{"formula": "Cs2PdI2Br2", "sg": "Pmm2, orthorhombic", "xc": "r²SCAN+rVV10", "calculated direct gap Eg,dir with spin-orbit coupling included [eV]": 1.27}
{"formula": "F-43m InP(100) on P-3m1 PtS2(0001)", "xc": "r²SCAN+rVV10", "ideal work of separation [J/m^2]": 0.347, "shortest distance across the interface [Å]": 2.78, "interfacial dipole [eV]": -0.0707}
{"formula": "La2Zn2Ga", "sg": "C2/m, monoclinic", "xc": "r2SCAN", "number of electrons in occupied 5d states per La atom": 2.5, "La 5d-band center vs. EF (occupied states) [eV]": -1.70, "number of electrons in occupied 4f states per La atom": 0.2, "La 4f-band center vs. EF (occupied states) [eV]": -1.06, "number of electrons in occupied 3d states per Zn atom": 9.9, "Zn 3d-band center vs. EF (occupied states) [eV]": -7.23}
{"formula": "FeGeMoO6", "sg": "P42nm, tetragonal", "case": "at T = 300 K", "xc": "r²SCAN+U", "phononic part of the thermal conductivity for heat flow along the crystallographic a axis [W/mK]": 14, "lattice thermal conductivity along the b axis [W/mK]": 14, "κ_lat (c axis) [W/mK]": 14}